Q: What does r2SCAN with spin-orbit coupling, self-consistent give for FeNi3 (I4/mmm, No. 139)?
A: The K (self-consistent r2SCAN+SOC) is -0.47 MJ/m³ and the MCA energy per magnetic atom calculated self-consistently with r²SCAN is -0.032 meV.